Simulation summary

crystal, space group, functional, minimum vertical band gap from one-shot GW with spin-orbit coupling [eV], theoretical G0W0+SOC direct–fundamental gap difference [eV]
Li₂Sn₂S₃, C2/c, G0W0 from r2SCAN (with r2SCAN's spin-orbit coupling added), 1.51, 0.37
Mg7SiN6, Ibam, G0W0 from r2SCAN, 3.55, 0.20
Sb₄Se₃S₃, P2₁/m, G0W0 from r2SCAN (with r2SCAN's spin-orbit coupling added), 1.66, 0.12
digallium pentatelluride (Ga₂Te₅), I4/m, G0W0 from r2SCAN (with r2SCAN's spin-orbit coupling added), 1.60, 0.03